Q: What does DFT-HSE06 give for a (1 0 0)-oriented surface of Fe₂Se₃S in Pm (outermost layer S, subsurface Fe, from the bulk band edges)?
A: The surface electron affinity (EA) is 4.25 eV.

Q: What does HSE06 + SOC give for p-type carriers in IrSiTe in P2₁/c?
A: The Seebeck coefficient α for a doping density of 1e+18/cm³ at 300 K is 530 μV/K, the Seebeck coefficient α for a doping density of 1e+19/cm³ at 300 K is 336 μV/K, the Seebeck coefficient α for a doping density of 1e+20/cm³ at 300 K is 170 μV/K and the Seebeck coefficient α for a doping density of 1e+21/cm³ at 300 K is 67 μV/K.

Task: estimate the r2SCAN with HSE06 band edges result for fluorine substituting for oxygen in Bi₁₄O₁₆(SeO₄)₅ in C2 (direct coordinates 0.23 0.22 0.31, Wyckoff symbol 4c).
Answer: transition level (+/−) above E_v 1.83 eV and transition level (+/−) below E_c 2.03 eV

Q: What does r2SCAN + SOC give for MoCrRh₂ in I4/mmm?
A: The anisotropy constant K is 2.16 MJ/m³ and the anisotropy energy E_ani is 0.75 meV per magnetic atom.

Task: estimate the DFT-r2SCAN result for tungsten substituting for zirconium in Hf₃Zr₂CN₄ in C2/m (1 in every 6 substituted).
Answer: a 5.580 Å, length of lattice vector b 3.222 Å, lattice parameter c 13.30 Å, ⟨d⟩ from the doped site to its 6 NNs 2.278 Å and volume change per atom -1.275 %

Task: estimate the DFT-r2SCAN result for Y2ScPtAu2In3 in Amm2.
Answer: number of electrons in occupied 5d states per Au atom 9.5, Au 5d-band center vs. E_F (occupied states) -5.16 eV, number of electrons in occupied 5s states per In atom 1.2, In 5s-band center vs. E_F (occupied states) -5.99 eV, number of electrons in occupied 5p states per In atom 2.4 and In 5p-band center vs. E_F (occupied states) -2.73 eV

Task: estimate the DFT-PBEsol result for ScNi3Ga2 in P63/mmc.
Answer: ΔE_f -0.59 eV atom⁻¹

Q: What does DFT-r2SCAN give for DyNiGa4 in Cmcm (remark: metallic, and in good metals electrons carry most of the heat)?
A: The bulk-to-shear modulus ratio is 1.86, the v_l is 4.54 km/s, the S-wave velocity V_S is 2.54 km/s, the mean sound velocity v_m is 2.83 km/s, the Debye temperature T_D is 329 K and the minimum lattice thermal conductivity is 0.82 W m-1 K-1.

Task: estimate the BEEF-vdW result for Cd3Mg3S5Te in P3m1.
Answer: ΔE_f -1.03 eV atom⁻¹

Task: estimate the r2SCAN + SOC result for p-type carriers in MgGa₂TiO₆ in R3.
Answer: Seebeck coefficient α for a doping density of 1e+18/cm³ at 300 K 733 μV/K, Seebeck coefficient α for a doping density of 1e+19/cm³ at 300 K 535 μV/K, Seebeck coefficient α for a doping density of 1e+20/cm³ at 300 K 345 μV/K and Seebeck coefficient α for a doping density of 1e+21/cm³ at 300 K 190 μV/K

Task: estimate the DFT-PBEsol result for Mn14CrCo in P4/mmm (at 12 GPa).
Answer: calculated energy band gap 0.00 eV

Task: estimate the r2SCAN+rVV10 shifted to the HSE06 gap result for CsLiAgCl₃ in Cmcm.
Answer: static index of refraction (electronic only) 1.74, ion-clamped dielectric constant 3.02, real part of the complex refractive index at 589 nm 1.76, long-wavelength Δn 0.022, refractive-index anisotropy at 589 nm 0.025 and Abbe number 41

Task: estimate the DFT-r2SCAN result for rossite (CaV₂O₆·4H₂O).
Answer: bulk-to-shear modulus ratio 2.58, v_l 5.28 km/s, S-wave velocity V_S 2.67 km/s, mean sound velocity v_m 2.99 km/s, Debye temperature T_D 414 K and minimum lattice thermal conductivity 1.3 W m-1 K-1

Task: estimate the DFT-r2SCAN result for LaRhSi₃ in I4mm.
Answer: C11 203 GPa, C12 73.6 GPa, C13 81.5 GPa, C33 216 GPa, C44 70.9 GPa and C66 59.4 GPa

Task: estimate the r2SCAN+rVV10 result for a (1 1 0)-oriented surface of anti-K2NiF4-type Ba₄As₂O.
Answer: surface energy γ 0.56 J/m^2

Q: What does r2SCAN+rVV10 give for amorphous 65.3Al<sub>2</sub>O<sub>3</sub>-34.7SrO (mol%) (remark: a learned potential made the glass)?
A: The mass density is 3.37 g/cm³.

Task: estimate the r2SCAN + SOC result for LiCu₂SbS₄ in I4̄2m.
Answer: electronic band gap at the r2SCAN+SOC level 0.39 eV

Q: What does DFT-PBEsol give for Ba₂GaO₄ in I4/mmm?
A: The atomic volume is 14.9 Å^3/atom.

Task: estimate the r2SCAN + SOC result for p-type carriers in Li₃TaO₄ in P2/c.
Answer: Seebeck coefficient α for a doping density of 1e+18/cm³ at 300 K 721 μV/K, Seebeck coefficient α for a doping density of 1e+19/cm³ at 300 K 523 μV/K, Seebeck coefficient α for a doping density of 1e+20/cm³ at 300 K 325 μV/K and Seebeck coefficient α for a doping density of 1e+21/cm³ at 300 K 139 μV/K

Q: What does r2SCAN+U give for Sr3Fe2TiO9 in P-3m1?
A: The electric field gradient (EFG) V_zz at iron nuclei is 0.15 ×10²¹ V/m², the η of the EFG at Fe is 0.00, the electric field gradient (EFG) V_zz at titanium nuclei is -0.12 ×10²¹ V/m², the η of the EFG at Ti is 0.00, the absolute value of eQV_zz/h at the titanium nucleus is 0.721 MHz and the Ti NQR frequency ν_NQR (highest line) is 0.155 MHz.

Q: What does DFT-r2SCAN give for CaNi₄Zn in Cmmm?
A: The atomic volume is 13.9 Å^3/atom.

Q: What does DFT-HSE06 give for ScMnNiPt in F4̄3m (same cell size and shape as ScMnRhPt)?
A: The lowest zone-centre optic mode frequency (negative when imaginary) is 122.0 cm-1.

Q: What does DFT-r2SCAN give for YbCu₄Ag in F4̄3m?
A: The electric field gradient (EFG) V_zz at ytterbium nuclei is 0.00 ×10²¹ V/m², the electric field gradient (EFG) V_zz at copper nuclei is -4.30 ×10²¹ V/m², the η of the EFG at Cu is 0.00, the absolute value of eQV_zz/h at the copper nucleus is 22.9 MHz, the Cu NQR frequency ν_NQR (highest line) is 11.4 MHz and the electric field gradient (EFG) V_zz at silver nuclei is 0.00 ×10²¹ V/m².

Task: estimate the DFT-r2SCAN result for Ba6Y2W3O18 in R-3m (at 300 K).
Answer: lattice thermal conductivity along the a axis 2.1 W m-1 K-1, κ_L,b 2.1 W m-1 K-1 and lattice thermal conductivity κ_l in the c direction 1.5 W m-1 K-1

Q: What does r2SCAN+rVV10 give for the tetragonal Nb₅Si₃ (101)/monoclinic Nb₂O₅ (100) interface?
A: The shortest interfacial contact distance is 2.09 Å and the potential step due to the interface dipole is -1.29 eV.

Task: estimate the r2SCAN with HSE06 band edges result for a silver vacancy in Ag₂Al₂SeS₃ in C2 (defect formation energy minimized over growth conditions) (remark: further charges may be stable).
Answer: defect formation energy at the valence band maximum (q = 0) 1.04 eV and defect formation energy at the valence band maximum (q = -1) 1.52 eV

Q: What does DFT-r2SCAN give for the (010) surface of SnP2N4 in Cmm2 (ending in half a plane of SnN2 over 2 P, from the bulk band edges)?
A: The surface electron affinity (EA) is 2.68 eV.

Task: estimate the r2SCAN+rVV10 result for Bi₃In₃Se₈ in R3̄m.
Answer: DOS(E_F) (with SOC) 0.29 per eV per atom

Q: What does DFT-HSE06 give for interstitial Ta in β-TaON in P21/c (remark: further charges may be stable)?
A: The full width at half maximum of the emission band at 300 K for electron capture at charge +4 is 0.45 eV.

Q: What does DFT-r2SCAN give for Ca₃PdCu₈ in R3m?
A: The atomic volume is 15.7 Å^3/atom.

Q: What does r2SCAN+rVV10 give for KSbS₂ in P2/c?
A: The ΔE_f is -0.87 eV atom⁻¹.

Q: What does r2SCAN+rVV10 give for a-Zr₀.₉Ta₀.₁O₂.₀₅ (remark: a learned potential made the glass; this method failed its lab check; its conductivities tend to be low)?
A: The κ_AF at 100 K is 0.473 W m-1 K-1, the κ_AF at 150 K is 0.678 W m-1 K-1, the κ_AF at 200 K is 0.825 W m-1 K-1, the κ_AF at 250 K is 0.927 W m-1 K-1, the κ_AF at 400 K is 1.09 W m-1 K-1 and the κ_AF at 500 K is 1.14 W m-1 K-1.